r2SCAN+U run on CaMg6NiO8 (P4/mmm, #123) finished: m*_DOS (electrons) = 4.7 m_e, effective density of states in the conduction band at room temperature = 2.6e+20 cm⁻³, E(next same-spin CB) − E(lowest CB) = 0.33 eV, mh = 1.8 m_e, m*_DOS,h = 3.1 m_e, valence band effective density of states Nv at room temperature = 1.4e+20 cm⁻³
r²SCAN run on CaBeSi2O6 (C2/c) finished: m*_DOS (electrons) = 0.53 m_e, effective density of states in the conduction band at room temperature = 9.6e+18 cm⁻³, spacing of the two lowest CBs = 1.64 eV, mh = 3.5 m_e, m*_DOS,h = 5.5 m_e, valence band effective density of states Nv at room temperature = 3.3e+20 cm⁻³
r²SCAN run on Na2Li2PaSe4 (C2/m) finished: m*_DOS (electrons) = 4.8 m_e, effective density of states in the conduction band at room temperature = 2.7e+20 cm⁻³, E(next same-spin CB) − E(lowest CB) = 0.04 eV, energy offset to the CBM of the other spin channel = 0.52 eV, mh = 20 m_e, m*_DOS,h = 12 m_e
r²SCAN run on NiScIO6 (P-31c, #163) finished: m*_DOS (electrons) = 1.9 m_e, effective density of states in the conduction band at room temperature = 6.7e+19 cm⁻³, E(next same-spin CB) − E(lowest CB) = 0.32 eV, mh = 4.2 m_e, m*_DOS,h = 9.9 m_e, valence band effective density of states Nv at room temperature = 7.8e+20 cm⁻³
r²SCAN run on BeSnAsP (Cc, #9) finished: m*_DOS (electrons) = 0.73 m_e, effective density of states in the conduction band at room temperature = 1.6e+19 cm⁻³, spacing of the two lowest CBs = 0.09 eV, mh = 0.32 m_e, m*_DOS,h = 0.53 m_e, valence band effective density of states Nv at room temperature = 9.6e+18 cm⁻³
r2SCAN+rVV10 run on C16H12CoN2O4 (Cc) finished: m*_DOS (electrons) = 1.3 m_e, effective density of states in the conduction band at room temperature = 3.6e+19 cm⁻³, E(next same-spin CB) − E(lowest CB) = 0.28 eV, energy offset to the CBM of the other spin channel = 0.34 eV, mh = 6.9 m_e, m*_DOS,h = 4.7 m_e
r2SCAN+rVV10 run on LiY4BiS8 (R3m) finished: m*_DOS (electrons) = 1.1 m_e, effective density of states in the conduction band at room temperature = 3.1e+19 cm⁻³, spacing of the two lowest CBs = 0.00 eV, mh = 0.82 m_e, m*_DOS,h = 1.4 m_e, valence band effective density of states Nv at room temperature = 4.1e+19 cm⁻³
r2SCAN+rVV10 run on Tl2BaSn2S4 (C2/m, #12) finished: m*_DOS (electrons) = 1.6 m_e, effective density of states in the conduction band at room temperature = 5e+19 cm⁻³, spacing of the two lowest CBs = 0.31 eV, mh = 0.23 m_e, m*_DOS,h = 0.43 m_e, valence band effective density of states Nv at room temperature = 7.1e+18 cm⁻³
r²SCAN run on LiYb4AuO8 (Cmmm, #65) finished: m*_DOS (electrons) = 15 m_e, effective density of states in the conduction band at room temperature = 1.4e+21 cm⁻³, E(next same-spin CB) − E(lowest CB) = 0.00 eV, mh = 3.1 m_e, m*_DOS,h = 6.8 m_e, valence band effective density of states Nv at room temperature = 4.4e+20 cm⁻³
r²SCAN run on Hf2ON2 (P1, #1) finished: m*_DOS (electrons) = 0.64 m_e, effective density of states in the conduction band at room temperature = 1.3e+19 cm⁻³, spacing of the two lowest CBs = 0.68 eV, mh = 2.0 m_e, m*_DOS,h = 3.1 m_e, valence band effective density of states Nv at room temperature = 1.4e+20 cm⁻³
r²SCAN run on Ag2CuAuF6 (P-1, #2) finished: m*_DOS (electrons) = 5.2 m_e, effective density of states in the conduction band at room temperature = 3e+20 cm⁻³, E(next same-spin CB) − E(lowest CB) = 0.43 eV, mh = 5.7 m_e, m*_DOS,h = 5.8 m_e, valence band effective density of states Nv at room temperature = 3.5e+20 cm⁻³
r²SCAN run on K2N2SO5 (Pnma, #62) finished: m*_DOS (electrons) = 12 m_e, effective density of states in the conduction band at room temperature = 1.1e+21 cm⁻³, spacing of the two lowest CBs = 0.00 eV, mh = 9.5 m_e, m*_DOS,h = 11 m_e, valence band effective density of states Nv at room temperature = 8.6e+20 cm⁻³
r²SCAN run on Ca9Fe2N8 (C2/m, #12) finished: m*_DOS (electrons) = 8.7 m_e, effective density of states in the conduction band at room temperature = 6.5e+20 cm⁻³, E(next same-spin CB) − E(lowest CB) = 0.00 eV, mh = 0.58 m_e, m*_DOS,h = 0.91 m_e, valence band effective density of states Nv at room temperature = 2.2e+19 cm⁻³
r²SCAN run on MgZnO2 (Pna21) finished: m*_DOS (electrons) = 0.31 m_e, effective density of states in the conduction band at room temperature = 4.4e+18 cm⁻³, spacing of the two lowest CBs = 3.88 eV, mh = 3.9 m_e, m*_DOS,h = 5.1 m_e, valence band effective density of states Nv at room temperature = 2.9e+20 cm⁻³
r²SCAN run on K2B12H12 (Fm-3) finished: m*_DOS (electrons) = 0.57 m_e, effective density of states in the conduction band at room temperature = 1.1e+19 cm⁻³, spacing of the two lowest CBs = 1.05 eV, mh = 15 m_e, m*_DOS,h = 20 m_e, valence band effective density of states Nv at room temperature = 2.3e+21 cm⁻³
r²SCAN run on KEuCr2O8 (C2/m, #12) finished: m*_DOS (electrons) = 10 m_e, effective density of states in the conduction band at room temperature = 8e+20 cm⁻³, E(next same-spin CB) − E(lowest CB) = 1.97 eV, energy offset to the CBM of the other spin channel = 2.06 eV, mh = 10 m_e, m*_DOS,h = 6.9 m_e